compound; space group; system; method; remark; result
NaAg3O2; Ibam; -; r²SCAN; -; "electron density of states mass 1.1 m_e; effective density of conduction states at 300 K 2.9e+19 per cm³; distance to the next conduction band 1.14 eV; hole mass 1.1 m_e; hole density of states mass 1.4 m_e; effective density of valence states at 300 K 4.1e+19 per cm³"
CuHfMnSe4; Imma; (110)-oriented surface, outermost layer Cu, subsurface MnHfSe4 and, on the other side, outermost layer MnHfSe4, subsurface Cu; r²SCAN; -; "mean surface energy 0.49 J/m²; mean tensile surface stress averaged over directions 1.2 N/m"
PSScSe3; P-1; S_i center, growth conditions giving the lowest defect formation energy; r2SCAN+rVV10 with HSE06 band edges; further charges may be stable; formation energy with Fermi level in mid gap 1.19 eV
AlLa3S6; Cmc2_1; -; HSE06; -; "calculated least direct gap 3.09 eV; density 4.05 g/cm³; energy above competing phases -3 meV/atom"
ordered Ba0.5Sr0.5F2; P4/mmm; -; r²SCAN; -; isochoric specific heat at 298 K 0.457 J/(g K)
K2LaN4Re; I-4; -; r²SCAN; -; energy of formation -0.76 eV/atom
Be4CdS5; I-4m2; -; PET-OMAD-S (machine-learned potential); -; "lowest optical phonon at the zone centre (negative if imaginary) 66.04 cm⁻¹; mean lattice thermal conductivity at 300 K 21.38 W/(m K); lattice thermal conductivity across the c axis at 300 K 27.78 W/(m K); mean lattice thermal conductivity at 300 K with a single isotope of each element 22.09 W/(m K)"
Cr2Mn4Zn3C3; C2/c; -; r²SCAN; -; "states at the Fermi level per eV per atom of its element (Cr 3d) 0.55; states at the Fermi level per eV per atom of its element (Mn 3d) 0.31; states at the Fermi level per eV per atom of its element (Zn 3d) 0.005; states at the Fermi level per eV per atom of its element (C 2p) 0.059"